- Y2SiO4(CO3) (P-1), electron carriers: r2SCAN + spin-orbit coupling highest power factor over relaxation time (300 K) 16 ×10¹⁰ W/(m K² s), highest power factor over relaxation time (600 K) 18 ×10¹⁰ W/(m K² s), highest power factor over relaxation time (900 K) 19 ×10¹⁰ W/(m K² s)
- Sr2LaGaO5 (Fmmm), holes: r2SCAN + spin-orbit coupling highest power factor over relaxation time (300 K) 14 ×10¹⁰ W/(m K² s), highest power factor over relaxation time (600 K) 38 ×10¹⁰ W/(m K² s), highest power factor over relaxation time (900 K) 54 ×10¹⁰ W/(m K² s)
- ilmenite-type zinc metasilicate (R-3), holes: HSE06 + spin-orbit coupling highest power factor over relaxation time (300 K) 29 ×10¹⁰ W/(m K² s), highest power factor over relaxation time (600 K) 56 ×10¹⁰ W/(m K² s), highest power factor over relaxation time (900 K) 65 ×10¹⁰ W/(m K² s)
- strontium hydrogen selenite (Sr(HSeO3)2) (P-1), holes: HSE06 + spin-orbit coupling highest power factor over relaxation time (300 K) 6.0 ×10¹⁰ W/(m K² s), highest power factor over relaxation time (600 K) 10 ×10¹⁰ W/(m K² s), highest power factor over relaxation time (900 K) 12 ×10¹⁰ W/(m K² s)
- lanthanum oxytelluride (La2O2Te) (I4/mmm), holes: r2SCAN + spin-orbit coupling highest power factor over relaxation time (with a coefficient of at least 100 microvolt per K, 300 K) 30 ×10¹⁰ W/(m K² s)
- NaCl-type barium telluride, holes: HSE06 + spin-orbit coupling highest power factor over relaxation time (with a coefficient of at least 100 microvolt per K, 600 K) 21 ×10¹⁰ W/(m K² s)
- LaCuTeS (P2_1/c), holes: r2SCAN + spin-orbit coupling (remark: The undoped crystal's own electrons and holes change the coefficient by 10 μV/K or more up to 10¹⁸ per cm³ at 600 K and up to 10¹⁹ at 900 K, and the second set's often at heavier doping and lower temperature too. Those values hang on the gap, and on giving electrons and holes the same relaxation time. r2SCAN usually makes a gap too narrow. HSE06 gives these bands a gap of 0.87 eV) highest power factor over relaxation time (with a coefficient of at least 100 microvolt per K, 300 K) 2.5 ×10¹⁰ W/(m K² s)
- Na4TeO5 (P-1), holes: HSE06 + spin-orbit coupling (remark: The holes are so heavy that they may hop rather than move in bands, which the calculation assumes) highest power factor over relaxation time (300 K) 6.2 ×10¹⁰ W/(m K² s), highest power factor over relaxation time (600 K) 6.5 ×10¹⁰ W/(m K² s), highest power factor over relaxation time (900 K) 5.9 ×10¹⁰ W/(m K² s)